Crystal; Symmetry; Case; Functional; Remark; Result
Mn4Zn3YO12; Im-3; -; r2SCAN+U; -; "energy above hull 89 meV/atom; states at Fermi level 0.10 per eV per atom; unenhanced Sommerfeld coefficient 4.8 mJ/(mol K²); density 5.92 g/cm³"
CdMgSi2As4; I-4; -; r2SCAN+rVV10, harmonic, at constant volume; -; harmonic heat capacity at 298 K by r2SCAN 178.4 J/(mol K)
InCuY; P-62m; -; r2SCAN; -; "specific heat at 300 K 0.281 J/(g K); electrons part of heat capacity 0.9 J/(mol K)"
SiTeS; P21/c; -; r2SCAN+rVV10; -; "isochoric heat capacity (50 K) 24.0 J/(mol K); isochoric heat capacity (100 K) 39.6 J/(mol K); isochoric heat capacity (200 K) 57.0 J/(mol K); isochoric heat capacity (298 K) 64.8 J/(mol K); isochoric heat capacity (600 K) 72.0 J/(mol K); isochoric heat capacity (1000 K) 73.8 J/(mol K)"
Au5Ti; P-62m; same cell size and shape as ScAu5; PBEsol+DMFT; -; electronic heat capacity coefficient γ 15.792 mJ/(mol K²)
GeC3; Imm2; -; PBEsol; -; "mean linear thermal expansion coefficient at 300 K 2.568 10⁻⁶/K; mean Grüneisen parameter at 300 K 0.820; heat capacity at constant pressure at 300 K 50.92 J/(mol K); entropy at 298.15 K 35.752 J/(mol K)"
Mo5V4Ta; P4/mmm; -; r2SCAN; -; "energy above hull 26 meV/atom; cohesive energy 5.60 eV/atom; states at Fermi level 0.66 per eV per atom; unenhanced Sommerfeld coefficient 15.5 mJ/(mol K²); density 9.71 g/cm³; formation energy with spin-orbit coupling -0.125 eV/atom"
glassy arsenic-antimony-tellurium-selenium (17 at.% As, 13 at.% Sb, 26 at.% Te and 44 at.% Se); -; -; r2SCAN+rVV10; a learned potential made the glass; "vibrational entropy at 300 K 5.52 k_B per atom; zero-point energy 21.7 meV/atom"
Zn8CuHf3; R3m; -; r2SCAN; -; "energy above hull 78 meV/atom; cohesive energy 3.07 eV/atom; states at Fermi level 0.38 per eV per atom; unenhanced Sommerfeld coefficient 10.7 mJ/(mol K²); density 10.03 g/cm³; formation energy with spin-orbit coupling -0.170 eV/atom"
ScAlB4; Pbam; -; r2SCAN; -; "energy above hull 0.0 meV/atom; cohesive energy 5.93 eV/atom; states at Fermi level 0.16 per eV per atom; unenhanced Sommerfeld coefficient 2.22 mJ/(mol K²); density 3.41 g/cm³"
ScZn3AgSe5; P3m1; -; PET-MAD, harmonic, at constant volume, on a structure that the potential relaxed and DFT didn't; -; harmonic heat capacity at 298 K by a learned potential 238 J/(mol K)
CoY4Se2S; P2/m; -; r2SCAN; -; "energy above hull 55 meV/atom; cohesive energy 5.23 eV/atom; states at Fermi level 0.23 per eV per atom; unenhanced Sommerfeld coefficient 4.32 mJ/(mol K²); density 5.39 g/cm³"
WSc2Si2; P4/mbm; -; r2SCAN; -; "energy above hull 84 meV/atom; cohesive energy 5.68 eV/atom; states at Fermi level 0.49 per eV per atom; unenhanced Sommerfeld coefficient 5.80 mJ/(mol K²); density 6.43 g/cm³; formation energy with spin-orbit coupling -0.604 eV/atom"
dehydrated K-natrolite (Al2K2Si3O10); -; -; r2SCAN; -; "isochoric heat capacity (50 K) 63 J/(mol K); isochoric heat capacity (100 K) 126 J/(mol K); isochoric heat capacity (200 K) 216 J/(mol K); isochoric heat capacity (298 K) 279 J/(mol K); isochoric heat capacity (600 K) 367 J/(mol K); isochoric heat capacity (1000 K) 401 J/(mol K)"
TiPd6Sb; P4/mmm; -; r2SCAN; -; "energy above hull 46 meV/atom; cohesive energy 4.48 eV/atom; states at Fermi level 0.48 per eV per atom; unenhanced Sommerfeld coefficient 8.96 mJ/(mol K²); density 10.83 g/cm³; formation energy with spin-orbit coupling -0.493 eV/atom"
In4Ba5Te4S7; Imm2; -; r2SCAN+rVV10; -; "isochoric heat capacity (50 K) 218 J/(mol K); isochoric heat capacity (100 K) 358 J/(mol K); isochoric heat capacity (200 K) 450 J/(mol K); isochoric heat capacity (298 K) 476 J/(mol K); isochoric heat capacity (600 K) 492 J/(mol K); isochoric heat capacity (1000 K) 496 J/(mol K)"
Al2AuNi3Hf2; P3m1; -; r2SCAN; -; "energy above hull 2 meV/atom; cohesive energy 5.31 eV/atom; states at Fermi level 0.23 per eV per atom; unenhanced Sommerfeld coefficient 4.32 mJ/(mol K²); density 10.73 g/cm³; formation energy with spin-orbit coupling -0.664 eV/atom"
In4Pd2LaBa; Amm2; -; r2SCAN; -; "energy above hull 46 meV/atom; cohesive energy 3.67 eV/atom; states at Fermi level 0.55 per eV per atom; unenhanced Sommerfeld coefficient 10.40 mJ/(mol K²); density 7.79 g/cm³"
Sc2PdSb3; P-4m2; -; PBEsol+DMFT; -; electronic heat capacity coefficient γ 7.962 mJ/(mol K²)
AlGa2; Cmmm; -; r2SCAN; -; "energy above hull 117 meV/atom; cohesive energy 2.97 eV/atom; states at Fermi level 0.36 per eV per atom; unenhanced Sommerfeld coefficient 2.52 mJ/(mol K²); density 5.45 g/cm³"
LuHCl; R-3m; -; r2SCAN+rVV10; -; "energy above hull 0.0 meV/atom; cohesive energy 4.36 eV/atom; states at Fermi level 0.14 per eV per atom; unenhanced Sommerfeld coefficient 0.99 mJ/(mol K²); density 6.96 g/cm³"
Ga2In6Mg; Immm; -; r2SCAN; -; "cohesive energy 2.40 eV/atom; states at Fermi level 0.37 per eV per atom; unenhanced Sommerfeld coefficient 7.83 mJ/(mol K²); density 6.48 g/cm³"
Pd6Mg5Sb; Cmmm; -; r2SCAN; -; "energy above hull 7 meV/atom; cohesive energy 3.66 eV/atom; states at Fermi level 0.36 per eV per atom; unenhanced Sommerfeld coefficient 10.3 mJ/(mol K²); density 7.55 g/cm³; formation energy with spin-orbit coupling -0.678 eV/atom"
Zn2Pd4La3; C2/m; -; r2SCAN; -; "energy above hull 11 meV/atom; cohesive energy 4.23 eV/atom; states at Fermi level 0.62 per eV per atom; unenhanced Sommerfeld coefficient 13.14 mJ/(mol K²); density 8.10 g/cm³"
TaCu3Se2S2; Cmm2; -; r2SCAN; -; "isochoric heat capacity (50 K) 60.8 J/(mol K); isochoric heat capacity (100 K) 121.6 J/(mol K); isochoric heat capacity (200 K) 170.4 J/(mol K); isochoric heat capacity (298 K) 184.8 J/(mol K); isochoric heat capacity (600 K) 196.0 J/(mol K); isochoric heat capacity (1000 K) 198.4 J/(mol K)"
BiNa3O3; I-43m; -; r2SCAN; -; "vibrational entropy (50 K) 16.1 J/(mol K); vibrational entropy (100 K) 53.9 J/(mol K); vibrational entropy (200 K) 128.8 J/(mol K); vibrational entropy (298 K) 184.8 J/(mol K); vibrational entropy (600 K) 297.5 J/(mol K); vibrational entropy (1000 K) 384.3 J/(mol K)"
Y3PdZn2; P-3m1; -; PBEsol+DMFT; -; electronic heat capacity coefficient γ 7.278 mJ/(mol K²)
Sn3Tl5Br12; P-62m; -; r2SCAN+rVV10; -; "energy above hull 47 meV/atom; cohesive energy 2.86 eV/atom; states at Fermi level 0.38 per eV per atom; unenhanced Sommerfeld coefficient 18.2 mJ/(mol K²); density 5.72 g/cm³; formation energy with spin-orbit coupling -0.812 eV/atom"
Mg6NbGa12; R-3; -; r2SCAN; -; "energy above hull 138 meV/atom; cohesive energy 2.73 eV/atom; states at Fermi level 0.43 per eV per atom; unenhanced Sommerfeld coefficient 19.2 mJ/(mol K²); density 5.28 g/cm³"
Ru2BC; P-6m2; -; PBEsol+DMFT; -; electronic heat capacity coefficient γ 4.772 mJ/(mol K²)
InNbO4; Cmcm; -; PBEsol; -; "lowest optical phonon at the zone centre (negative if imaginary) 105.7 cm⁻¹; mean linear thermal expansion coefficient at 300 K 4.963 10⁻⁶/K; mean Grüneisen parameter at 300 K 0.448; heat capacity at constant pressure at 300 K 115.02 J/(mol K); entropy at 298.15 K 127.20 J/(mol K)"
Mn2P3O12; R-3; -; r2SCAN+U; -; "energy above hull 82 meV/atom; states at Fermi level 0.43 per eV per atom; unenhanced Sommerfeld coefficient 17.3 mJ/(mol K²); density 3.24 g/cm³"